Calculated properties

Crystal & Space group & Case & Theory & Result \\
\hline
tetragonal Cd1 Te2 Zn1 & P$\bar{4}$m2 & p-type carriers & PBEsol on HSE06 bands with spin–orbit coupling & m*$_{cond}$ ∥ a at room temperature 0.45 m_e; conductivity effective mass along the c axis at room temperature 0.59 m_e \\
ferroelectric orthorhombic zirconium dioxide & - & p-type carriers & PBEsol on HSE06 bands with spin–orbit coupling & m*$_{cond}$ ∥ a at room temperature 1.1 m_e; transport effective mass along the b axis at room temperature 6.8 m_e; conductivity effective mass along the c axis at room temperature 2.4 m_e \\